DFT results

compound & symmetry & theory & C_p at 300 K (MLIP) [J/(mol K)] \\
\hline
Ir₃La₄ & No. 220 & a learned potential, quasi-harmonic to first order, at constant pressure, on a structure that the potential relaxed and DFT didn't & 173.6 \\
Os₂NdB₂ & No. 70 & PET-OMat, quasi-harmonic to first order, at constant pressure (on a structure that the potential relaxed and DFT didn't) & 102.5 \\
HfTi2O3 & P-62m & PET-OMAD, quasi-harmonic to first order, at constant pressure (on a structure that the potential relaxed and DFT didn't) & 117.0 \\
NaPdTlIn3 & Pmma & a learned potential, quasi-harmonic to first order, at constant pressure, on a structure that the potential relaxed and DFT didn't & 151.2 \\
ε-Hf₃N₂ & - & PET-OMAD, quasi-harmonic to first order, at constant pressure (on a structure that the potential relaxed and DFT didn't) & 104.0 \\
LiPd2Ga3 & P-3m1 & a learned potential, quasi-harmonic to first order, at constant pressure, on a structure that the potential relaxed and DFT didn't & 145.2 \\
Cd₂HgLi & No. 63 & PET-OMAD, quasi-harmonic to first order, at constant pressure (on a structure that the potential relaxed and DFT didn't) & 104.4 \\
BeB2C2 & Pmmn & a learned potential, quasi-harmonic to first order, at constant pressure, on a structure that the potential relaxed and DFT didn't & 55.5 \\
NbTiLaO₆ & No. 143 & PET-OMat, quasi-harmonic to first order, at constant pressure (on a structure that the potential relaxed and DFT didn't) & 176.4 \\
Zn₁₇Y₂ & No. 166 & a learned potential, quasi-harmonic to first order, at constant pressure, on a structure that the potential relaxed and DFT didn't & 471 \\
Sn₃Ba₄ & No. 220 & a learned potential, quasi-harmonic to first order, at constant pressure, on a structure that the potential relaxed and DFT didn't & 175.7 \\
ordered Cs₀.₅Rb₀.₅F & No. 227 & PET-OMAD, quasi-harmonic to first order, at constant pressure (on a structure that the potential relaxed and DFT didn't) & 52.0 \\
Pd₅H₄ & No. 87 & PET-OMAD, quasi-harmonic to first order, at constant pressure, on a structure that the potential relaxed and DFT didn't & 186.3 \\
Ir₃Zr₅S & No. 193 & a learned potential, quasi-harmonic to first order, at constant pressure, on a structure that the potential relaxed and DFT didn't & 215.1 \\
NaNbSe2 & P63/mmc & PET-OMAD, quasi-harmonic to first order, at constant pressure (on a structure that the potential relaxed and DFT didn't) & 94.8 \\
MgEu₃Si₂O₈ & No. 15 & a learned potential, quasi-harmonic to first order, at constant pressure, on a structure that the potential relaxed and DFT didn't & 262 \\
CuPdTbP₂ & No. 119 & a learned potential, quasi-harmonic to first order, at constant pressure, on a structure that the potential relaxed and DFT didn't & 120.5 \\
barium diuranate (BaU₂O₇) & No. 141 & PET-OMat, quasi-harmonic to first order, at constant pressure (on a structure that the potential relaxed and DFT didn't) & 207 \\
Al₃Ga₂Mo & No. 182 & a learned potential, quasi-harmonic to first order, at constant pressure, on a structure that the potential relaxed and DFT didn't & 139.8 \\
Mn₂LuB₆ & No. 71 & a learned potential, quasi-harmonic to first order, at constant pressure, on a structure that the potential relaxed and DFT didn't & 146.7 \\
Pb₃CoZr₅ & No. 193 & a learned potential, quasi-harmonic to first order, at constant pressure, on a structure that the potential relaxed and DFT didn't & 219.6 \\
BeCs₄P₂ & No. 166 & PET-OMAD, quasi-harmonic to first order, at constant pressure (on a structure that the potential relaxed and DFT didn't) & 170.8 \\
Pb₃CaTe₄ & No. 221 & PET-OMAD, quasi-harmonic to first order, at constant pressure (on a structure that the potential relaxed and DFT didn't) & 202.4 \\
SnPdLa & No. 44 & a learned potential, quasi-harmonic to first order, at constant pressure, on a structure that the potential relaxed and DFT didn't & 74.1 \\